Compound, Space group, Method, Remark, Formation energy [eV atom⁻¹], experimental value
PdPtAgB, R3m, DFT (r2SCAN), -, -0.16, -
Tl2VI5Br, I4mm, DFT (PBEsol), -, -0.70, -
Sn₃S₅Se, R3, rev-vdW-DF2, -, -0.48, -
Rb₂CaSn₂S₄, C2/m, r2SCAN+rVV10, -, -1.27, -
HfRhSi, Pnma, DFT (r2SCAN), -, -1.12, -
TaTi₇N₄, P3m1, hybrid DFT (HSE06), -, -1.36, -
FeRu₅Si₄, P4/mmm, AM05, not the ground state; doubtful: it includes the strain energy of another functional's geometry, -0.60, -
CdSb (cadmium monoantimonide), Pbca, r2SCAN+rVV10, -, -0.08, formation enthalpy -15.1 kJ/mol (298 K)
ThPuBr6, R-3, r2SCAN+U, -, -1.93, -
C₁₈H₁₂N₂S₂, C2, r2SCAN+rVV10, -, 0.07, -
In₂AsP, Cm, PET-OMat-S (machine-learned potential), -, -0.22, -
Hf₂IrCu, Fm3̄m, DFT (PBEsol), -, -0.54, -
Sr₆La₂Al₅Ta₃O₂₄, R3̄m, DFT (r2SCAN), -, -3.42, -
Sb₂AsBi, I4̄2d, DFT (PBEsol), -, 0.12, -
VCr₂CoAs₃, C2/m, r2SCAN+rVV10, -, -0.34, -
Pt5AlSi, P4/mmm, hybrid DFT (HSE06), -, -0.87, -
MgV₂Ga₄, I4/mmm, PET-OMAD-S (machine-learned potential), -, -0.21, -
Rb5Zr4F21, P21, DFT (r2SCAN), -, -3.78, -
Hf₂Pd, Fd3̄m, DFT (r2SCAN), -, -0.45, -
In5SnAs3Te, P1, PET-OMat-S (machine-learned potential), -, -0.19, -
Mg5S4Se, C2/m, hybrid DFT (HSE06), -, -1.55, -
Ac₂PtO₄, Cmce, DFT (r2SCAN), -, -2.75, -
Ir₃RhIn₄, Im3̄m, PET-OMAD-S (machine-learned potential), -, -0.14, -
BaCu₂VS₄, I222, PET-OMat-S (machine-learned potential), -, -0.89, -
MgIn₂SnN₄, Pmm2, LAK, doubtful: it includes the strain energy of another functional's geometry, -0.21, -
Ta₃Nb₄, I4/mmm, r2SCAN+D3(BJ), -, 0.00, -
C₅H₃N₂S₂, P2₁, r2SCAN+rVV10, -, 0.20, -
Ti₄C₃As, P6₃/mmc, PET-OMat-S (machine-learned potential), -, -0.92, -
MgZn₄Se₄Te, Imm2, rVV10, doubtful: it includes the strain energy of another functional's geometry, -0.72, -
RbK₅P₂, P3m1, PBEsol+D3(BJ), -, -0.28, -
Rb2PdCr2Te4, Pm, r2SCAN+rVV10, -, -0.66, -
BiIn₃Te₄, I4/mmm, r2SCAN+rVV10, -, -0.32, -